DFT results

Crystal, Symmetry, Case, Theory, Remark, Result, measured
(311) MgAgAs-type ErPtSb surface, -, "terminated by half a plane of Er, with Sb beneath, from the bulk band edges", r2SCAN, 4f levels left out, surface ionization energy 3.18 eV, -
CdHg2SSe2, Cmc21, "(100) surface, 19.2 Å film", HSE06, -, surface ionization energy 6.07 eV, -
(130) CaPtO₃ surface, Cmcm, -, r2SCAN, -, surface ionization energy 4.27 eV, -
(110) Ag₂BeSiTe₄ surface, I-4, "terminated by half a plane of AgBe, with Te beneath, from the bulk band edges", r2SCAN+rVV10, -, surface ionization energy 5.42 eV, -
(10-10) wurtzite CdTe surface, P6₃mc, 15.8 Å film, vdW-DF-cx, -, surface ionization energy 5.35 eV, CdTe (F-43m): surface ionisation energy 5.78 eV
CdZnTe2, P3m1, "(10-10) surface, ending in ZnTe over CdTe, from the bulk band edges", r2SCAN+rVV10, -, surface ionization energy 5.42 eV, -
(100) LiCa₂InGe₂ surface, Pnma, "LiCa-terminated, with CaIn beneath, from the bulk band edges", HSE06, -, surface ionization energy 2.23 eV, -
(02-21) Sr₄HfO₆ surface, R-3c, "terminated by O (out of Sr₂O₂), with O and Sr beneath, from the bulk band edges", r2SCAN, -, surface ionization energy 4.41 eV, -
BaTiNiAs2, -, "(100) film, about 12 Å thick", HSE06, doubtful, ionization potential 3.80 eV, -
(20-3) PtSi₃P₂ surface, P1, "SiP-terminated, with PtSi₂P beneath, from the bulk band edges", r2SCAN, -, surface ionization energy 5.19 eV, -
La2MgVO6, R-3, "(0001) surface, ending in Mg over LaO3, from the bulk band edges", HSE06, -, surface ionization energy 3.10 eV, -
(001) Cu₅V₂O₁₀ surface, P2₁/c, "Cu-terminated, with 2 O, CuO and CuVO beneath, from the bulk band edges", r2SCAN, -, surface ionization energy 6.24 eV, -
CaCO3, P-1, "(001) surface, ending in O over CaC, from the bulk band edges", HSE06, -, surface ionization energy 7.79 eV, -
(11-23) Sc₃CrO₆ surface, R-3, -, r2SCAN, -, surface ionization energy 4.74 eV, -
(010) IrF₄ surface, Fdd2, "terminated by half a plane of F, with half a plane of F and Ir beneath, from the bulk band edges", r2SCAN, -, surface ionization energy 8.21 eV, -
(100) Ba₃As₄ surface, Fdd2, "As-terminated, with As and 3 Ba beneath, from the bulk band edges", r2SCAN+rVV10, -, surface ionization energy 3.19 eV, -
(011) SrErCuS₃ surface, Cmcm, "Cu-terminated, with S beneath, from the bulk band edges", HSE06, 4f levels left out, surface ionization energy 6.06 eV, -
In2S, P63/mmc, (0001) surface, r2SCAN, -, surface ionization energy 4.00 eV, -
Sr2CuAgAs2, P-6m2, "(11-24) surface, ending in Sr2CuAgAs2 over Sr2CuAgAs2, from the bulk band edges", r2SCAN, -, surface ionization energy 3.05 eV, -
ZrSe₂I₂, -, isolated sheet, HSEsol, -, ionization potential 6.45 eV, -
(110) Ge₄Se₃S surface, Pmn2₁, "GeS-terminated, with GeSe beneath, from the bulk band edges", HSE06, -, surface ionization energy 4.88 eV, -
(11-20) HgSnSe surface, P3m1, 10.3 Å film, PBEsol, -, surface ionization energy 4.43 eV, -
(10-10) La₃NiAlS₇ surface, P6₃, "S-terminated, with 2 Ni beneath, from the bulk band edges", r2SCAN, -, surface ionization energy 6.28 eV, -
(10-10) Ba₂CrNbO₆ surface, P6₃/mmc, "terminated by 2 O, with half a plane of Ba₂Cr₄O₂ and 4 O beneath, from the bulk band edges", HSE06, -, surface ionization energy 5.32 eV, -